First-principles data

orthorhombic Ca₃PbF₈ (#65) / DFT (PBE) / conventional cell volume 358.3 Å³ / number of atoms in the cell 24
monoclinic ScHfPd₄ (#12) / r2SCAN meta-GGA / unit-cell volume (Z = 2) 201.6 Å³ / volume per atom 16.80 Å³
La2RuPtSi6 (Amm2) / HISS / volume of the conventional unit cell (20 atoms) 357.5 Å³
orthorhombic FeCoPdAu (#47) / SevenNet-0 (machine-learned potential) / volume of the conventional unit cell (4 atoms) 56.96 Å³
trigonal CsGeSbI₆ (#149) / r2SCAN meta-GGA / unit-cell volume (Z = 1) 456.2 Å³
Ta3WMo8 (P1) / r2SCAN meta-GGA / cell volume 194.0 Å³ / number of formula units Z 1
tetragonal Eu₂RhH₄ (#139) / r2SCAN meta-GGA / volume of the conventional unit cell (Z = 2) 182.6 Å³
monoclinic HI₃O₈ (#14) / r²SCAN+rVV10 / unit-cell volume (Z = 4) 640.3 Å³
orthorhombic Pr₂Ga₂Ge (#63) / r2SCAN meta-GGA / cell volume (Z = 4) 479.8 Å³ / volume per atom 23.99 Å³
Pb2SiGe3 (Cm) / PET-OMat-S (machine-learned potential) / unit cell volume 346.7 Å³ / number of formula units Z 2
orthorhombic AlBN₂ (#51) / vdW-DF / conventional cell volume (Z = 2) 100.3 Å³
hexagonal BaInBi (#194) / DFT (PBEsol) / unit cell volume 217.4 Å³ / number of formula units Z 2
2H-tungsten diselenide / BEEF-vdW / volume of the unit cell 135.0 Å³ / number of atoms in the cell 6
orthorhombic K₂Na₂MgZn₃P₄ (#42) / r2SCAN meta-GGA / cell volume V 1038 Å³ / number of formula units Z 4
Ag2NiO2 (C2/m) / DFT (PBE) / cell volume 124.7 Å³ / number of atoms in the cell 10
CaCu5-type lanthanum pentanickel / PET-OMat-S (machine-learned potential) / volume of the unit cell (6 atoms) 85.21 Å³ / volume per atom 14.20 Å³
SrPtSb-type BaPtAs / HSE06 hybrid DFT / conventional cell volume 77.91 Å³ / number of formula units Z 1
tetragonal BaAl₂TiO₆ (#121) / MACE-MPA-0+D3(BJ) (machine-learned potential) / cell volume V 215.5 Å³ / number of formula units Z 2
tetragonal Hf₂Rh (#139) / r2SCAN meta-GGA / unit cell volume (Z = 2) 111.4 Å³
orthorhombic AlCo (#62) / DFT (PBEsol) / cell volume V 93.46 Å³ / number of formula units Z 4
tetragonal TaCu (#129) / DFT (PBEsol) / conventional cell volume (4 atoms) 59.13 Å³
tetragonal ordered ZnS₀.₅Se₀.₅ (#115) / MACE-MPA-0+D3(BJ) (machine-learned potential) / volume of the conventional unit cell (4 atoms) 84.47 Å³
antiperovskite Mn₃IrN (#221) / r2SCAN meta-GGA / cell volume (Z = 1) 60.70 Å³
Cd24Zn7WO32 (Cm) / r2SCAN meta-GGA / unit cell volume 1975 Å³ / number of atoms in the cell 128